| Compound | Symmetry | Case | Theory | Calculated bandgap [eV] | observed |
|---|---|---|---|---|---|
| MgCdGe2P4 | I-4, No. 82 | - | evGW0 | 2.32 | - |
| NaLiAg2Cl4 | Pmn21 | - | HSE06 | 2.82 | - |
| orthorhombic-II hafnia | - | - | mBJ | 4.98 | HfO2 (phase not stated): band gap 5.9 eV |
| francium gold selenide FrAuSe | Cmcm, No. 63 | (100) face, slab thickness = 14.6 Å | sX-LDA | 1.92 | - |
| Hf4C2SbS | P-6m2 | - | r2SCAN | 0.00 | - |
| La-Ir-Sn compound LaIr3Sn2 | P6/mmm, No. 191 | - | r2SCAN | 0.00 | - |
| barium titanium sulfide BaTiS4 | C2/c, No. 15 | (100) in-plane biaxial strain of +1% | PBEsol | 1.23 | - |
| Sr2YCu2NiO7 | Ima2, No. 46 | - | r2SCAN+U | 0.42 | - |
| iron molybdenum sulfide FeMo2S4 | C2/c, No. 15 | - | HSE06 | 1.11 | - |
| C2H3AgN3O4Re | P-1, No. 2 | - | r2SCAN+rVV10 | 2.93 | - |
| lithium molybdenum bromide Li2MoBr6 | R-3, No. 148 | - | r2SCAN | 0.00 | - |
| cesium hexaiodostannate double perovskite | - | structure from r2SCAN with the rVV10 vdW correction | QSGW | 2.06 | - |
| SnS2 (tin(IV) sulfide) | R-3m, No. 166 | external pressure of 2 GPa | rev-vdW-DF2 | 0.94 | SnS2 (berndtite, P-3m1) at ambient pressure: band gap 2.1 eV |
| ordered Sn0.75Si0.25O2 | Cmmm, No. 65 | - | HSE06 | 3.16 | - |
| zinc-blende beryllium sulphide | F-43m, No. 216 | under uniaxial strain of -2% in the [001] direction | M06-SX | 3.94 | unstrained BeS (F-43m): band gap 5.5 eV |
| ordered Ge0.25Si0.75 | R3m, No. 160 | (0001) in-plane biaxial strain of +1.6% | HSE06 | 1.04 | - |